| compound | functional | remark | result |
|---|---|---|---|
| C2/m SrBi2O4(100) on Fm-3m MnS(100) | r2SCAN+rVV10 with HSE06 band edges | - | valence offset (film less substrate) -1.17 eV; conduction offset (film less substrate) -0.461 eV |
| InAs(100) (F4̄3m) deposited on CdS(100) (F4̄3m), coincidence cell 2 | r2SCAN+rVV10 with HSE06 band edges | - | valence offset (film less substrate) 1.10 eV |
| Pbam Ca2SnO4(010) on P42/mnm GeO2(110) | r2SCAN+rVV10 with HSE06 band edges | - | valence offset (film less substrate) 0.407 eV; conduction offset (film less substrate) 1.13 eV |
| MgO(100) (Fm3̄m) deposited on NaF(100) (Fm3̄m) | r2SCAN+rVV10 with HSE06 band edges | - | valence offset (film less substrate) 2.73 eV; conduction offset (film less substrate) 0.583 eV |
| P4/nmm BiOF(001) on P-6m2 GaSe(0001) | r2SCAN+rVV10 with HSE06 band edges | - | valence offset (film less substrate) -1.96 eV; conduction offset (film less substrate) 0.462 eV |
| ZnGeAs₂(110) (I4̄2d) deposited on AlGaAs₂(112) (P4̄m2) [zincblende (110)], coincidence cell 2 | r2SCAN+rVV10 | not checked against measurements | valence offset (film less substrate) 0.37 eV; conduction offset (film less substrate) -0.41 eV |
| Sb₂TeSe₂(0001) (R3m) deposited on Zr₃GeO₈(001) (I4̄2m) | r2SCAN+rVV10 with HSE06 band edges | - | valence offset (film less substrate) 3.42 eV; conduction offset (film less substrate) -1.79 eV |
| ZnSe(110) (F4̄3m) deposited on Ag₂ZnSnS₄(103) (I4̄2m), coincidence cell 3 | r2SCAN+rVV10 with HSE06 band edges | - | valence offset (film less substrate) -0.177 eV; conduction offset (film less substrate) 0.840 eV |